Simulation summary

* marcasite iron disulphide: GGA-PBE formation energy -0.53 eV per atom [experiment: formation enthalpy = -169.4 kJ/mol, or -0.5852 eV/atom (marcasite, 298 K)]
* TlLaF6 (C2, monoclinic): GGA-PBEsol formation energy -2.94 eV per atom
* SiOSe (P21/c, monoclinic): r2SCAN+rVV10 formation energy -1.69 eV per atom
* Cs2MgVF6 (Fm-3m, cubic): r²SCAN formation energy -3.26 eV per atom
* TiHfCN (P3m1, trigonal): WC formation energy -1.39 eV per atom
* In(SH)S (Pmn21): r²SCAN formation energy -0.53 eV per atom
* AgTlPo (Pnma): r2SCAN+rVV10 formation energy -0.13 eV per atom
* V3MoAl2N2 (P3m1): MACE-MPA-0 (machine-learned potential) formation energy -0.62 eV per atom
* RbKGe2Cl6 (P21/m): r2SCAN+rVV10 formation energy -1.55 eV per atom
* PdAsS (Pca21, orthorhombic): GGA-PBEsol formation energy -0.41 eV per atom
* CsRbO (R3m, rhombohedral): r2SCAN+rVV10 formation energy -1.13 eV per atom
* Mg2ZrBr6 (P21/m, monoclinic): r2SCAN+rVV10 formation energy -1.63 eV per atom